Computed values

rhombohedral Hf3W3BiSb (space group R3) was studied in PET-OMAD-S (machine-learned potential), where its cell volume (hexagonal axes, Z = 3) equals 448.5 Å³.
Within PET-OMAD-S (machine-learned potential), tetragonal Na2HCl (space group P4/mmm) is found to have a cell volume (4 atoms) of 77.76 Å³.